DFT results

r²SCAN with HSE06 band edges run on TiB2/SiGe(001) contact (remark: this method failed its lab check) finished: Ec − EF at the interface = 0.59 eV, EF − Ev at the interface = 0.45 eV
r²SCAN+rVV10 with HSE06 band edges run on P63/mmc NbSe2(0001) on F-43m LuNiSb(110) (remark: this method failed a lab check: a barrier's change between two metals on one substrate) finished: Ec − EF at the interface = 0.279 eV, EF − Ev at the interface = 0.0652 eV
r²SCAN+rVV10 with HSE06 band edges run on Al(111)/SrO(001) stack finished: Ec − EF at the interface = 1.28 eV
r²SCAN+rVV10 with HSE06 band edges run on YbPd(110) on top of AlF3(01-12), coincidence cell 2 (remark: this method failed a lab check: a barrier's change between two metals on one substrate) finished: Ec − EF at the interface = 3.44 eV, EF − Ev at the interface = 7.30 eV
r²SCAN+rVV10 with HSE06 band edges run on PdSb2(110) on top of RbO(011) (remark: this method failed a lab check: a barrier's change between two metals on one substrate) finished: Ec − EF at the interface = 2.65 eV, EF − Ev at the interface = 0.84 eV
r²SCAN with HSE06 band edges run on Ta5Si3 on Si(001), with segregated As (remark: this method failed its lab check) finished: Ec − EF at the interface = 0.40 eV, EF − Ev at the interface = 0.72 eV
r²SCAN+rVV10 with HSE06 band edges run on monolayer ZrSe2 on Pd(110) (remark: this method failed a lab check: a barrier's change between two contacts, against spectra) finished: Ec − EF at the interface = 0.455 eV, EF − Ev at the interface = 0.588 eV
r²SCAN+rVV10 with HSE06 band edges run on TaB(010) on top of orthorhombic SrZrO3(001) (remark: this method failed a lab check: a barrier's change between two metals on one substrate) finished: Ec − EF at the interface = 1.28 eV, EF − Ev at the interface = 4.02 eV
r²SCAN with HSE06 band edges run on Yb3Si5/diamond(111) contact (remark: this method failed its lab check) finished: Ec − EF at the interface = 4.30 eV, EF − Ev at the interface = 0.99 eV
r²SCAN with HSE06 band edges run on Tl/CdTe(110) contact (remark: this method failed a lab check: a barrier's change between two contacts on one III–V crystal; this method failed a lab check: a barrier's change between two nitrides or other such compounds on Si or Ge) finished: Ec − EF at the interface = 0.30 eV, EF − Ev at the interface = 0.95 eV
r²SCAN with HSE06 band edges run on PdSb/4H-SiC(000-1) contact (remark: this method failed its lab check) finished: Ec − EF at the interface = 1.19 eV, EF − Ev at the interface = 1.94 eV
r²SCAN+rVV10 with HSE06 band edges run on CuMnAs(001) on top of NaBr(100) (remark: this method failed a lab check: a barrier's change between two metals on one substrate) finished: Ec − EF at the interface = 1.74 eV, EF − Ev at the interface = 3.60 eV
r²SCAN+rVV10 with HSE06 band edges run on TiAl(101)/corundum-structured Al2O3(0001) stack finished: Ec − EF at the interface = 4.37 eV
r²SCAN+rVV10 with HSE06 band edges run on Co(0001)/Y2O3(110) stack finished: Ec − EF at the interface = 2.33 eV
r²SCAN with HSE06 band edges run on NiAl/diamond(001) contact (remark: this method failed its lab check) finished: Ec − EF at the interface = 4.46 eV, EF − Ev at the interface = 0.84 eV
r²SCAN+rVV10 with HSE06 band edges run on Pd(001)/CdF2(111) stack finished: Ec − EF at the interface = 0.90 eV
r²SCAN with HSE06 band edges run on V3Sn/O-terminated diamond(001) contact (remark: this method failed its lab check) finished: Ec − EF at the interface = 2.63 eV, EF − Ev at the interface = 2.67 eV
r²SCAN+rVV10 with HSE06 band edges run on monolayer ZrS3 in contact with TiSe2 (remark: this method failed a lab check: a barrier's change between two contacts, against spectra) finished: Ec − EF at the interface = 0.789 eV, EF − Ev at the interface = 1.24 eV
r²SCAN+rVV10 with HSE06 band edges run on Fm-3m ErSb(100) on P41212 SiO2(001) (remark: this method failed a lab check: a barrier's change between two metals on one substrate; 4f levels left out) finished: Ec − EF at the interface = 2.44 eV, EF − Ev at the interface = 5.12 eV
r²SCAN+rVV10 with HSE06 band edges run on ThNi2(0001) on top of tetragonal HfO2(101) (remark: this method failed a lab check: a barrier's change between two metals on one substrate) finished: Ec − EF at the interface = 2.46 eV, EF − Ev at the interface = 3.84 eV
r²SCAN+rVV10 with HSE06 band edges run on LaH2(110) on top of MgAl2O4(110) (remark: this method failed a lab check: a barrier's change between two metals on one substrate) finished: Ec − EF at the interface = 2.00 eV, EF − Ev at the interface = 5.27 eV
r²SCAN+rVV10 with HSE06 band edges run on monolayer MoTe2 in contact with HfSiS (remark: this method failed a lab check: a barrier's change between two contacts, against spectra) finished: Ec − EF at the interface = 1.00 eV, EF − Ev at the interface = 0.375 eV
r²SCAN+rVV10 with HSE06 band edges run on Ti3Al(20-21) on top of NaBr(110), coincidence cell 3 (remark: this method failed a lab check: a barrier's change between two metals on one substrate) finished: Ec − EF at the interface = 0.638 eV, EF − Ev at the interface = 4.70 eV
r²SCAN with HSE06 band edges run on ErZn12/Cd2SeTe(110) contact (remark: this method failed its lab check; 4f levels left out) finished: Ec − EF at the interface = -0.16 eV, EF − Ev at the interface = 1.26 eV
r²SCAN with HSE06 band edges run on RhGe on GaAs(001) (remark: this method failed a lab check: a barrier's change between two contacts on one III–V crystal; this method failed a lab check: a barrier's change between two nitrides or other such compounds on Si or Ge) finished: Ec − EF at the interface = 0.725 eV, EF − Ev at the interface = 0.500 eV
r²SCAN+rVV10 with HSE06 band edges run on Fm-3m Co2MnGe(100) on R-3m CuAlO2(01-12) (remark: this method failed a lab check: a barrier's change between two metals on one substrate) finished: Ec − EF at the interface = 1.59 eV, EF − Ev at the interface = 1.90 eV
r²SCAN+rVV10 with HSE06 band edges run on Pt3Ge(112) on top of TmOI(001) (remark: this method failed a lab check: a barrier's change between two metals on one substrate; 4f levels left out) finished: Ec − EF at the interface = 1.37 eV, EF − Ev at the interface = 2.64 eV
r²SCAN with HSE06 band edges run on ZrCr2/O-terminated diamond(111) contact (remark: this method failed its lab check) finished: Ec − EF at the interface = 3.87 eV, EF − Ev at the interface = 1.43 eV
r²SCAN+rVV10 with HSE06 band edges run on Co(0001)/BaF2(110) stack finished: Ec − EF at the interface = 3.52 eV
r²SCAN+rVV10 with HSE06 band edges run on LaCd(111) on top of AlN(11-20) (remark: this method failed a lab check: a barrier's change between two metals on one substrate) finished: Ec − EF at the interface = 2.78 eV, EF − Ev at the interface = 2.86 eV
r²SCAN+rVV10 with HSE06 band edges run on Pd3Sn(100) on top of KZnF3(100) (remark: this method failed a lab check: a barrier's change between two metals on one substrate) finished: Ec − EF at the interface = 3.49 eV, EF − Ev at the interface = 2.89 eV
r²SCAN+rVV10 with HSE06 band edges run on Nb2C(201) on top of Ba3P4(010) (remark: this method failed a lab check: a barrier's change between two metals on one substrate) finished: Ec − EF at the interface = 0.13 eV, EF − Ev at the interface = 0.94 eV